First-principles data

| crystal | space group | method | result |
|---|---|---|---|
| trirutile LiFe2F6 | P4_2nm | r2SCAN+U | F_vib(50 K) 53 meV atom⁻¹; F_vib(100 K) 51 meV atom⁻¹; F_vib(200 K) 41 meV atom⁻¹; F_vib(298 K) 22 meV atom⁻¹; F_vib(600 K) -76 meV atom⁻¹; F_vib(1000 K) -262 meV atom⁻¹ |
| monoclinic ThWO4(TeO3) | P2_1/c | DFT (r2SCAN) | F_vib(50 K) 66 meV atom⁻¹; F_vib(100 K) 64 meV atom⁻¹; F_vib(200 K) 53 meV atom⁻¹; F_vib(298 K) 34 meV atom⁻¹; F_vib(600 K) -60 meV atom⁻¹; F_vib(1000 K) -240 meV atom⁻¹ |
| orthorhombic tantalum pentafluoride (TaF5) | Pnma | r2SCAN+rVV10 | F_vib(50 K) 55 meV atom⁻¹; F_vib(100 K) 51 meV atom⁻¹; F_vib(200 K) 35 meV atom⁻¹; F_vib(298 K) 11 meV atom⁻¹; F_vib(600 K) -102 meV atom⁻¹; F_vib(1000 K) -308 meV atom⁻¹ |
| monoclinic ordered Mg0.5Hg0.5Se | Cm | r2SCAN+rVV10 | F_vib(50 K) 24 meV atom⁻¹; F_vib(100 K) 17 meV atom⁻¹; F_vib(298 K) -48 meV atom⁻¹; F_vib(600 K) -208 meV atom⁻¹; F_vib(1000 K) -479 meV atom⁻¹ |
| cubic Mn3Cr4CmO12 | Im-3 | r2SCAN+U | F_vib(50 K) 72 meV atom⁻¹; F_vib(100 K) 70 meV atom⁻¹; F_vib(200 K) 63 meV atom⁻¹; F_vib(298 K) 49 meV atom⁻¹; F_vib(600 K) -29 meV atom⁻¹; F_vib(1000 K) -188 meV atom⁻¹ |
| BaCuTeO6 | P312 | DFT (r2SCAN) | F_vib(50 K) 66 meV atom⁻¹; F_vib(100 K) 64 meV atom⁻¹; F_vib(200 K) 53 meV atom⁻¹; F_vib(298 K) 35 meV atom⁻¹; F_vib(600 K) -56 meV atom⁻¹; F_vib(1000 K) -231 meV atom⁻¹ |
| CaZnGe2N4 | I-4 | DFT (r2SCAN) | F_vib(50 K) 73 meV atom⁻¹; F_vib(100 K) 72 meV atom⁻¹; F_vib(200 K) 63 meV atom⁻¹; F_vib(298 K) 48 meV atom⁻¹; F_vib(600 K) -34 meV atom⁻¹; F_vib(1000 K) -196 meV atom⁻¹ |
| hexagonal AgCuSc2O4 | P-6m2 | DFT (r2SCAN) | F_vib(50 K) 60 meV atom⁻¹; F_vib(100 K) 57 meV atom⁻¹; F_vib(200 K) 46 meV atom⁻¹; F_vib(298 K) 27 meV atom⁻¹; F_vib(600 K) -70 meV atom⁻¹; F_vib(1000 K) -254 meV atom⁻¹ |
| rhombohedral SrCaIn4O8 | R3m | DFT (r2SCAN) | F_vib(50 K) 56 meV atom⁻¹; F_vib(100 K) 54 meV atom⁻¹; F_vib(200 K) 43 meV atom⁻¹; F_vib(298 K) 24 meV atom⁻¹; F_vib(600 K) -72 meV atom⁻¹; F_vib(1000 K) -257 meV atom⁻¹ |
| monoclinic Ba2LaCu5S6 | C2/m | DFT (r2SCAN) | F_vib(50 K) 29 meV atom⁻¹; F_vib(100 K) 24 meV atom⁻¹; F_vib(200 K) 2 meV atom⁻¹; F_vib(298 K) -30 meV atom⁻¹; F_vib(600 K) -172 meV atom⁻¹; F_vib(1000 K) -421 meV atom⁻¹ |
| orthorhombic ZrSnSe4 | Imm2 | r2SCAN+rVV10 | F_vib(50 K) 25 meV atom⁻¹; F_vib(100 K) 19 meV atom⁻¹; F_vib(200 K) -5 meV atom⁻¹; F_vib(298 K) -41 meV atom⁻¹; F_vib(600 K) -193 meV atom⁻¹; F_vib(1000 K) -455 meV atom⁻¹ |
| RbC3O3 | C2/m | DFT (r2SCAN) | F_vib(50 K) 111 meV atom⁻¹; F_vib(100 K) 107 meV atom⁻¹; F_vib(200 K) 95 meV atom⁻¹; F_vib(298 K) 76 meV atom⁻¹; F_vib(600 K) -11 meV atom⁻¹; F_vib(1000 K) -174 meV atom⁻¹ |
| monoclinic GaCrS3 | C2/c | DFT (r2SCAN) | F_vib(50 K) 45 meV atom⁻¹; F_vib(100 K) 43 meV atom⁻¹; F_vib(200 K) 30 meV atom⁻¹; F_vib(298 K) 8 meV atom⁻¹; F_vib(600 K) -100 meV atom⁻¹; F_vib(1000 K) -301 meV atom⁻¹ |
| cubic Ba2LuSbO6 | Fm-3m | DFT (r2SCAN) | F_vib(50 K) 54 meV atom⁻¹; F_vib(100 K) 52 meV atom⁻¹; F_vib(200 K) 39 meV atom⁻¹; F_vib(298 K) 17 meV atom⁻¹; F_vib(600 K) -87 meV atom⁻¹; F_vib(1000 K) -282 meV atom⁻¹ |
| W7Mo | Im-3m | DFT (r2SCAN) | F_vib(50 K) 31 meV atom⁻¹; F_vib(100 K) 28 meV atom⁻¹; F_vib(200 K) 11 meV atom⁻¹; F_vib(298 K) -17 meV atom⁻¹; F_vib(600 K) -146 meV atom⁻¹; F_vib(1000 K) -376 meV atom⁻¹ |
| rhombohedral Ba3SrZn2W2O12 | R3m | DFT (r2SCAN) | F_vib(50 K) 55 meV atom⁻¹; F_vib(100 K) 53 meV atom⁻¹; F_vib(200 K) 40 meV atom⁻¹; F_vib(298 K) 18 meV atom⁻¹; F_vib(600 K) -86 meV atom⁻¹; F_vib(1000 K) -280 meV atom⁻¹ |
| tetragonal Ca4BiSbO | I4mm | r2SCAN+rVV10 | F_vib(50 K) 31 meV atom⁻¹; F_vib(100 K) 27 meV atom⁻¹; F_vib(200 K) 7 meV atom⁻¹; F_vib(298 K) -24 meV atom⁻¹; F_vib(600 K) -161 meV atom⁻¹; F_vib(1000 K) -403 meV atom⁻¹ |
| orthorhombic Cr2S2IBr | Pmm2 | r2SCAN+rVV10 | F_vib(50 K) 37 meV atom⁻¹; F_vib(100 K) 33 meV atom⁻¹; F_vib(200 K) 16 meV atom⁻¹; F_vib(298 K) -11 meV atom⁻¹; F_vib(600 K) -137 meV atom⁻¹; F_vib(1000 K) -362 meV atom⁻¹ |
| monoclinic tellurium disulfide (TeS2) | C2 | r2SCAN+rVV10 | F_vib(50 K) 32 meV atom⁻¹; F_vib(100 K) 27 meV atom⁻¹; F_vib(298 K) -28 meV atom⁻¹; F_vib(600 K) -171 meV atom⁻¹; F_vib(1000 K) -419 meV atom⁻¹ |
| orthorhombic MnGeO | Imm2 | DFT (r2SCAN) | F_vib(50 K) 39 meV atom⁻¹; F_vib(100 K) 35 meV atom⁻¹; F_vib(200 K) 18 meV atom⁻¹; F_vib(298 K) -9 meV atom⁻¹; F_vib(600 K) -132 meV atom⁻¹; F_vib(1000 K) -354 meV atom⁻¹ |
| Fe4OF6 | P42/nmc | r2SCAN+U | F_vib(50 K) 48 meV atom⁻¹; F_vib(100 K) 46 meV atom⁻¹; F_vib(200 K) 34 meV atom⁻¹; F_vib(298 K) 14 meV atom⁻¹; F_vib(600 K) -90 meV atom⁻¹; F_vib(1000 K) -286 meV atom⁻¹ |
| monoclinic ZrGe2O6 | C2/c | DFT (r2SCAN) | F_vib(50 K) 75 meV atom⁻¹; F_vib(100 K) 74 meV atom⁻¹; F_vib(200 K) 64 meV atom⁻¹; F_vib(298 K) 48 meV atom⁻¹; F_vib(600 K) -36 meV atom⁻¹; F_vib(1000 K) -201 meV atom⁻¹ |
| monoclinic scandium oxyfluoride (ScOF) | P2_1/c | DFT (r2SCAN) | F_vib(50 K) 62 meV atom⁻¹; F_vib(100 K) 61 meV atom⁻¹; F_vib(200 K) 53 meV atom⁻¹; F_vib(298 K) 36 meV atom⁻¹; F_vib(600 K) -50 meV atom⁻¹; F_vib(1000 K) -221 meV atom⁻¹ |
| orthorhombic Ag2PbGeS4 | Ama2 | DFT (r2SCAN) | F_vib(50 K) 29 meV atom⁻¹; F_vib(100 K) 22 meV atom⁻¹; F_vib(298 K) -41 meV atom⁻¹; F_vib(600 K) -196 meV atom⁻¹; F_vib(1000 K) -460 meV atom⁻¹ |
| L21 Cu2TiIn | - | DFT (r2SCAN) | F_vib(50 K) 28 meV atom⁻¹; F_vib(100 K) 24 meV atom⁻¹; F_vib(200 K) 3 meV atom⁻¹; F_vib(298 K) -28 meV atom⁻¹; F_vib(600 K) -168 meV atom⁻¹; F_vib(1000 K) -413 meV atom⁻¹ |
| Cs2Al2O(AsO4)2 | P-1 | DFT (r2SCAN) | F_vib(50 K) 72 meV atom⁻¹; F_vib(100 K) 69 meV atom⁻¹; F_vib(200 K) 55 meV atom⁻¹; F_vib(298 K) 34 meV atom⁻¹; F_vib(600 K) -65 meV atom⁻¹; F_vib(1000 K) -250 meV atom⁻¹ |
| BaZrO3 | R-3c | DFT (r2SCAN) | F_vib(50 K) 52 meV atom⁻¹; F_vib(100 K) 49 meV atom⁻¹; F_vib(200 K) 36 meV atom⁻¹; F_vib(298 K) 13 meV atom⁻¹; F_vib(600 K) -94 meV atom⁻¹; F_vib(1000 K) -292 meV atom⁻¹ |
| monoclinic RbBeI3 | C2/m | r2SCAN+rVV10 | F_vib(50 K) 22 meV atom⁻¹; F_vib(100 K) 12 meV atom⁻¹; F_vib(200 K) -22 meV atom⁻¹; F_vib(298 K) -68 meV atom⁻¹; F_vib(600 K) -249 meV atom⁻¹; F_vib(1000 K) -548 meV atom⁻¹ |
| NaAlO2 | P41212 | DFT (r2SCAN) | F_vib(50 K) 76 meV atom⁻¹; F_vib(100 K) 74 meV atom⁻¹; F_vib(200 K) 66 meV atom⁻¹; F_vib(298 K) 51 meV atom⁻¹; F_vib(600 K) -29 meV atom⁻¹; F_vib(1000 K) -189 meV atom⁻¹ |
| alpha-triphosphorus pentanitride | C2/c | DFT (r2SCAN) | F_vib(50 K) 119 meV atom⁻¹; F_vib(100 K) 118 meV atom⁻¹; F_vib(200 K) 114 meV atom⁻¹; F_vib(298 K) 105 meV atom⁻¹; F_vib(600 K) 51 meV atom⁻¹; F_vib(1000 K) -69 meV atom⁻¹ |
| body-centered cubic magnesium metal | - | DFT (r2SCAN) | F_vib(50 K) 32 meV atom⁻¹; F_vib(100 K) 29 meV atom⁻¹; F_vib(200 K) 11 meV atom⁻¹; F_vib(298 K) -18 meV atom⁻¹; F_vib(600 K) -148 meV atom⁻¹; F_vib(1000 K) -380 meV atom⁻¹ |
| AgMn2InSe4 | I-42m | r2SCAN+rVV10 | F_vib(50 K) 24 meV atom⁻¹; F_vib(100 K) 18 meV atom⁻¹; F_vib(200 K) -8 meV atom⁻¹; F_vib(298 K) -45 meV atom⁻¹; F_vib(600 K) -203 meV atom⁻¹; F_vib(1000 K) -471 meV atom⁻¹ |